[HSE06 with spin–orbit coupling] normal spinel magnesium aluminum oxide, electrons: (S²σ/τ)_max at T = 300 K = 2.6 ×10¹⁰ W/(m K² s), (S²σ/τ)_max at T = 600 K = 7.2 ×10¹⁰ W/(m K² s), (S²σ/τ)_max at T = 900 K = 13 ×10¹⁰ W/(m K² s)
[r²SCAN with spin–orbit coupling] ULMOF-2 (lithium biphenyldicarboxylate), electrons: (S²σ/τ)_max at T = 300 K = 9.9 ×10¹⁰ W/(m K² s), (S²σ/τ)_max at T = 600 K = 14 ×10¹⁰ W/(m K² s), (S²σ/τ)_max at T = 900 K = 14 ×10¹⁰ W/(m K² s)
[r²SCAN with spin–orbit coupling] trigonal AlYTeO6 [P-31c, #163], electrons: highest power factor normalised by the relaxation time at 300 K with a Seebeck coefficient of magnitude no less than 100 microvolts per K = 3.0 ×10¹⁰ W/(m K² s)
[r²SCAN with spin–orbit coupling] monoclinic C6H8AgN3O2 [P2_1, #4], electrons: (S²σ/τ)_max at T = 300 K = 6.7 ×10¹⁰ W/(m K² s), (S²σ/τ)_max at T = 600 K = 11 ×10¹⁰ W/(m K² s), (S²σ/τ)_max at T = 900 K = 12 ×10¹⁰ W/(m K² s)
[HSE06 with spin–orbit coupling] MgCdGe2As4 [I-4], holes: highest power factor normalised by the relaxation time at 300 K with a Seebeck coefficient of magnitude no less than 100 microvolts per K = 6.8 ×10¹⁰ W/(m K² s), highest power factor normalised by the relaxation time at 600 K with a Seebeck coefficient of magnitude no less than 100 microvolts per K = 26 ×10¹⁰ W/(m K² s)
[HSE06 with spin–orbit coupling] monoclinic Ca4SiN4 [P2_1/c, #14], holes: (S²σ/τ)_max at T = 300 K = 6.6 ×10¹⁰ W/(m K² s)
[r²SCAN with spin–orbit coupling] tetragonal AgCd2GaS4 (silver cadmium gallium sulfide) [I-42m, #121], electrons: (S²σ/τ)_max at T = 300 K = 1.6 ×10¹⁰ W/(m K² s), (S²σ/τ)_max at T = 600 K = 4.5 ×10¹⁰ W/(m K² s), (S²σ/τ)_max at T = 900 K = 8.1 ×10¹⁰ W/(m K² s)
[r²SCAN with spin–orbit coupling] orthorhombic Y2CuInS4 (yttrium copper indium sulfide) [Cmcm, #63], holes (remark: The undoped crystal's own electrons and holes change the coefficient by 10 μV/K or more up to 10¹⁸ per cm³ at 900 K, and the second set's often at heavier doping and lower temperature too. Those values hang on the gap, and on giving electrons and holes the same relaxation time. r2SCAN usually makes a gap too narrow. HSE06 gives these bands a gap of 1.35 eV): highest power factor normalised by the relaxation time at 300 K with a Seebeck coefficient of magnitude no less than 100 microvolts per K = 3.6 ×10¹⁰ W/(m K² s), highest power factor normalised by the relaxation time at 600 K with a Seebeck coefficient of magnitude no less than 100 microvolts per K = 11 ×10¹⁰ W/(m K² s)
[r²SCAN with spin–orbit coupling] monoclinic Na2GeS3 [P2_1/c, #14], holes: (S²σ/τ)_max at T = 300 K = 5.4 ×10¹⁰ W/(m K² s), (S²σ/τ)_max at T = 600 K = 11 ×10¹⁰ W/(m K² s), (S²σ/τ)_max at T = 900 K = 13 ×10¹⁰ W/(m K² s)
[r²SCAN with spin–orbit coupling] BiSiF7 [P21], holes: (S²σ/τ)_max at T = 300 K = 9.1 ×10¹⁰ W/(m K² s), (S²σ/τ)_max at T = 600 K = 15 ×10¹⁰ W/(m K² s), (S²σ/τ)_max at T = 900 K = 16 ×10¹⁰ W/(m K² s)
[r²SCAN with spin–orbit coupling] tetragonal In2AgAsTe2 [I-4m2, #119], holes (remark: The undoped crystal's own electrons and holes change the coefficient by 10 μV/K or more up to 10¹⁹ per cm³ at 300 K, up to 10¹⁹ at 600 K and up to 10²⁰ at 900 K, and the second set's often at heavier doping and lower temperature too. Those values, of which some even have their sign reversed, hang on the gap, and on giving electrons and holes the same relaxation time. r2SCAN usually makes a gap too narrow. HSE06 gives these bands a gap of 0.34 eV): (S²σ/τ)_max at T = 300 K = 10 ×10¹⁰ W/(m K² s), (S²σ/τ)_max at T = 600 K = 30 ×10¹⁰ W/(m K² s), (S²σ/τ)_max at T = 900 K = 49 ×10¹⁰ W/(m K² s)
[r²SCAN with spin–orbit coupling] monoclinic Sn2SeS3 [Pm, #6], electrons: (S²σ/τ)_max at T = 300 K = 16 ×10¹⁰ W/(m K² s), (S²σ/τ)_max at T = 600 K = 44 ×10¹⁰ W/(m K² s), (S²σ/τ)_max at T = 900 K = 73 ×10¹⁰ W/(m K² s)